First-principles data

r²SCAN+U+rVV10 gives VOBrCl (space group C2) an E_exf of 14.9 meV/Å², an E_exf of 49 meV atom⁻¹, a depth of the monolayer valence band maximum below the vacuum level of 7.36 eV and an electron affinity (EA) of a single layer of 5.45 eV.
r²SCAN+rVV10 predicts that PtTiTe2 (space group P2_1/c) has an E_exf of 21.8 meV/Å², an E_exf of 73 meV atom⁻¹ and a depth of the monolayer valence band maximum below the vacuum level of 4.94 eV.